Computed values

1. LaTiO3 (R-3c): r2SCAN+U shear modulus μ 68.6 GPa, tensile modulus 182 GPa, Poisson ratio 0.33, crystallographic density Dx 6.22 g/cc, bulk modulus under hydrostatic loading 176 GPa, universal anisotropy factor AU 0.44
2. Cu6ZnO8 (Fm-3m, no. 225), -0.5% [111] uniaxial strain: GGA-PBEsol calculated band gap 0.00 eV
3. AlNb4V3O16 (Pmm2, no. 25): r2SCAN+U maximum on-site magnetic moment 1.52 μB, magnetization 0.00 T, magnetic energy difference ΔE = E_other − EFM (lowest-energy other order) -2 meV per magnetic atom
4. ZnIn2Sn (P4/mmm, no. 123): r²SCAN plasma energy 9.89 eV, Fermi-surface rms average of vF 14.8 ×10⁵ m/s, ρ0λ product 7.72 ×10⁻¹⁶ Ω m², lowest plasma frequency ωp 9.71 eV, largest intraband plasma frequency 9.99 eV, ρλ product along the best axis 7.60 ×10⁻¹⁶ Ω m²
5. aluminium titanate (Al2TiO5) (Cmc2_1, no. 36), electrons: HSE06 + spin-orbit coupling Seebeck coefficient at 300 K and a carrier concentration of 1e+18 cm⁻³ -736 μV K⁻¹, Seebeck coefficient at 300 K and a carrier concentration of 1e+19 cm⁻³ -538 μV K⁻¹, Seebeck coefficient at 300 K and a carrier concentration of 1e+20 cm⁻³ -340 μV K⁻¹, Seebeck coefficient at 300 K and a carrier concentration of 1e+21 cm⁻³ -146 μV K⁻¹
6. amorphous Al49Zr20K17B14 oxide: r2SCAN+rVV10 (remark: a learned potential made the glass) vibrational specific heat (harmonic, T = 500 K) 0.815 kJ/(kg K), vibrational specific heat (harmonic, T = 600 K) 0.855 kJ/(kg K)
7. mercuric sulfate (HgSO4) (Pmn2_1, no. 31): r2SCAN+rVV10, corrected for spin-orbit coupling calculated Eg (direct) 2.48 eV
8. 2H-vanadium diselenide: HSE06+D3(BJ) largest single-site spin moment (m_max) 1.167 μB
9. Sr2Pd4As3Sb (P-4m2, no. 115), neutral Sb-on-Pd antisite (Sb_Pd) (site 1 of 3), 30-atom simulation cell, with respect to the elemental phases: r²SCAN formation energy E_f 1.63 eV
10. CrB2O6 (Ibam, no. 72): r²SCAN number of electrons in occupied 3d states per Cr atom 3.9, occupied Cr 3d band center relative to the valence band maximum -4.41 eV, number of electrons in occupied 2p states per B atom 1.0, occupied B 2p band center relative to the valence band maximum -5.59 eV, number of electrons in occupied 2p states per O atom 4.7, occupied O 2p band center relative to the valence band maximum -3.04 eV
11. C12H2AgCl2N4 (P2/c, no. 13): r2SCAN+rVV10 average net Bader charge per Ag atom 0.80 e, average net Bader charge per C atom 0.38 e, average net Bader charge per N atom -1.29 e, average net Bader charge per H atom 0.10 e, average net Bader charge per Cl atom -0.21 e
12. Pb3Te2I2 (C2/m, no. 12): r2SCAN+rVV10 nearest-neighbour Pb–Te distance 3.09 Å, nearest-neighbour Pb–I distance 3.23 Å